Computed values

compound & space group & functional & polar optical phonon (POP) fraction of intrinsic electron scattering at 900 K [%] & AMSET peak σS² along the most favourable axis divided by σS² along the least favourable axis at equal n-type doping and 900 K & n-type PF_max at 900 K (AMSET, best axis) [μW/(cm K²)] & electrical conductivity σ calculated with AMSET for 10¹⁹ cm⁻³ electron doping at 900 K [S/cm] & AMSET-calculated mobility at 900 K for an electron concentration of 10¹⁹ cm⁻³ [cm² V⁻¹ s⁻¹] \\
\hline
SrGeOSe2 & P212121 & AMSET without the carriers' screening of phonons (r2SCAN's bands fitted to HSE06's, with spin-orbit coupling) & 99 & 18.4 & 1.8 & 9 & 5 \\